Q: What does DFT-r2SCAN give for In₄Pd₅Ti (P4/mmm)?
A: The free-carrier plasma frequency is 4.66 eV, the Fermi-surface rms average of v_F is 5.88 ×10⁵ m/s, the ρλ is 15.0 ×10⁻¹⁶ Ω m², the ω_p,min is 2.30 eV, the plasma frequency along the direction where it is highest is 5.47 eV and the figure of merit ρλ along the optimal transport axis is 10.9 ×10⁻¹⁶ Ω m².

Q: What does DFT-r2SCAN give for MgPtPdAu (Pmmm)?
A: The intrinsic resistivity at 300 K is 7.2 μΩ-cm.

Q: What does HSE06+SOC give for conduction electrons in Ca₅SrSe₆ (C2/m)?
A: The maximum PF/τ at 300 K is 10 ×10¹⁰ W/(m K² s), the maximum PF/τ at 600 K is 29 ×10¹⁰ W/(m K² s) and the maximum PF/τ at 900 K is 49 ×10¹⁰ W/(m K² s).

Q: What does r2SCAN+U give for Ni₂CdAsO₆ (P1)?
A: The density of states effective mass for electrons is 15 m_0, the N_c at 300 K is 1.5e+21 cm^-3, the ΔE to next CB (same spin) is 1.76 eV, the hole eff. mass is 5.2 m_0, the valence band DOS mass is 8.1 m_0 and the effective density of states for holes at T = 300 K is 5.8e+20 cm^-3.

Q: What does BEEF-vdW give for the Zn₃Cd₂S₂Se₃(100) surface (Imm2) (d_slab = 8.0 Å)?
A: The E_vac − E_VBM is 5.97 eV.

Task: estimate the r2SCAN+SOC result for SrFe2C2 (I4/mmm).
Answer: local orbital moment on Fe for spin quantisation along the c axis 0.014 μ_B

Task: estimate the DFT-r2SCAN result for Ti₄GeSbN₂ (P-6m2).
Answer: optical reflectivity R at 450 nm 52 %, optical reflectivity R at 550 nm 55 %, optical reflectivity R at 633 nm 54 % and optical reflectivity R at 650 nm 55 %

Task: estimate the DFT-r2SCAN result for Ce2Ni5Zn2 (R-3m).
Answer: magnetization M 0.12 μB per atom

Q: What does BEEF-vdW give for MoTiZr₂C₄ (R3m)?
A: The D(E) averaged from about 0.4 eV below to about 0.4 eV above E_F is 0.298 states/eV per atom.

Task: estimate the r2SCAN+rVV10 result for OsTlCsO₄ (I-4).
Answer: volume per atom 25.1 Å³/atom

Task: estimate the DFT-r2SCAN result for CdNd (Pm-3m).
Answer: mean net atomic charge of Nd from Bader analysis 1.15 e and mean net atomic charge of Cd from Bader analysis -1.15 e

Task: estimate the DFT-r2SCAN result for Zn₄Ag₂Sr (I4/mmm).
Answer: ρλ along the worst axis 15.3 ×10⁻¹⁶ Ω m²